Simulation summary

r²SCAN+rVV10 run on ScSbSe3 in P2_1/m finished: vibrational contribution to the free energy at 50 K = 25 meV atom⁻¹, vibrational contribution to the free energy at 100 K = 20 meV atom⁻¹, vibrational contribution to the free energy at 200 K = -2 meV atom⁻¹, vibrational contribution to the free energy at 298 K = -36 meV atom⁻¹, vibrational contribution to the free energy at 600 K = -184 meV atom⁻¹, vibrational contribution to the free energy at 1000 K = -440 meV atom⁻¹
r²SCAN+rVV10 run on Sr-Ca-Zn-Bi compound SrCaZnBi2 in Cmc2_1 finished: vibrational contribution to the free energy at 50 K = 18 meV atom⁻¹, vibrational contribution to the free energy at 100 K = 11 meV atom⁻¹, vibrational contribution to the free energy at 200 K = -19 meV atom⁻¹, vibrational contribution to the free energy at 298 K = -60 meV atom⁻¹, vibrational contribution to the free energy at 600 K = -231 meV atom⁻¹, vibrational contribution to the free energy at 1000 K = -518 meV atom⁻¹
r²SCAN run on Ca2PN3 in Cmce finished: vibrational contribution to the free energy at 50 K = 82 meV atom⁻¹, vibrational contribution to the free energy at 100 K = 81 meV atom⁻¹, vibrational contribution to the free energy at 200 K = 74 meV atom⁻¹, vibrational contribution to the free energy at 298 K = 61 meV atom⁻¹, vibrational contribution to the free energy at 600 K = -13 meV atom⁻¹, vibrational contribution to the free energy at 1000 K = -164 meV atom⁻¹
r²SCAN+rVV10 run on ZrSiTe in P4/nmm finished: vibrational contribution to the free energy at 50 K = 35 meV atom⁻¹, vibrational contribution to the free energy at 100 K = 32 meV atom⁻¹, vibrational contribution to the free energy at 200 K = 16 meV atom⁻¹, vibrational contribution to the free energy at 298 K = -11 meV atom⁻¹, vibrational contribution to the free energy at 600 K = -135 meV atom⁻¹, vibrational contribution to the free energy at 1000 K = -359 meV atom⁻¹
r²SCAN+rVV10 run on SrBaTeSe in R3m finished: vibrational contribution to the free energy at 50 K = 17 meV atom⁻¹, vibrational contribution to the free energy at 100 K = 10 meV atom⁻¹, vibrational contribution to the free energy at 200 K = -20 meV atom⁻¹, vibrational contribution to the free energy at 298 K = -61 meV atom⁻¹, vibrational contribution to the free energy at 600 K = -233 meV atom⁻¹, vibrational contribution to the free energy at 1000 K = -520 meV atom⁻¹
r²SCAN+rVV10 run on copper cadmium gallium selenide (CuCd2GaSe4) in I-42m finished: vibrational contribution to the free energy at 50 K = 25 meV atom⁻¹, vibrational contribution to the free energy at 100 K = 19 meV atom⁻¹, vibrational contribution to the free energy at 200 K = -6 meV atom⁻¹, vibrational contribution to the free energy at 298 K = -42 meV atom⁻¹, vibrational contribution to the free energy at 600 K = -196 meV atom⁻¹, vibrational contribution to the free energy at 1000 K = -460 meV atom⁻¹
r²SCAN run on Cu2MgO4 in R3m finished: vibrational contribution to the free energy at 50 K = 67 meV atom⁻¹, vibrational contribution to the free energy at 100 K = 66 meV atom⁻¹, vibrational contribution to the free energy at 200 K = 60 meV atom⁻¹, vibrational contribution to the free energy at 298 K = 46 meV atom⁻¹, vibrational contribution to the free energy at 600 K = -33 meV atom⁻¹, vibrational contribution to the free energy at 1000 K = -193 meV atom⁻¹
r²SCAN run on Pd20Te7 in R-3 finished: vibrational contribution to the free energy at 50 K = 19 meV atom⁻¹, vibrational contribution to the free energy at 100 K = 12 meV atom⁻¹, vibrational contribution to the free energy at 200 K = -17 meV atom⁻¹, vibrational contribution to the free energy at 298 K = -57 meV atom⁻¹, vibrational contribution to the free energy at 600 K = -224 meV atom⁻¹, vibrational contribution to the free energy at 1000 K = -506 meV atom⁻¹
r²SCAN run on gallium aluminum phosphide (GaAl2P3) in Cc finished: vibrational contribution to the free energy at 50 K = 54 meV atom⁻¹, vibrational contribution to the free energy at 100 K = 52 meV atom⁻¹, vibrational contribution to the free energy at 200 K = 42 meV atom⁻¹, vibrational contribution to the free energy at 298 K = 23 meV atom⁻¹, vibrational contribution to the free energy at 600 K = -73 meV atom⁻¹, vibrational contribution to the free energy at 1000 K = -258 meV atom⁻¹
r²SCAN+rVV10 run on C6H8MnO4S2 in P21212 finished: vibrational contribution to the free energy at 50 K = 186 meV atom⁻¹, vibrational contribution to the free energy at 100 K = 185 meV atom⁻¹, vibrational contribution to the free energy at 200 K = 179 meV atom⁻¹, vibrational contribution to the free energy at 298 K = 168 meV atom⁻¹, vibrational contribution to the free energy at 600 K = 115 meV atom⁻¹, vibrational contribution to the free energy at 1000 K = 4 meV atom⁻¹
r²SCAN run on monoclinic cobalt monogermanide finished: vibrational contribution to the free energy at 50 K = 36 meV atom⁻¹, vibrational contribution to the free energy at 100 K = 34 meV atom⁻¹, vibrational contribution to the free energy at 200 K = 19 meV atom⁻¹, vibrational contribution to the free energy at 298 K = -7 meV atom⁻¹, vibrational contribution to the free energy at 600 K = -127 meV atom⁻¹, vibrational contribution to the free energy at 1000 K = -346 meV atom⁻¹
r²SCAN+rVV10 run on Ag2BaSiSe2S2 in C2 finished: vibrational contribution to the free energy at 50 K = 30 meV atom⁻¹, vibrational contribution to the free energy at 100 K = 24 meV atom⁻¹, vibrational contribution to the free energy at 200 K = -1 meV atom⁻¹, vibrational contribution to the free energy at 298 K = -37 meV atom⁻¹, vibrational contribution to the free energy at 600 K = -187 meV atom⁻¹, vibrational contribution to the free energy at 1000 K = -446 meV atom⁻¹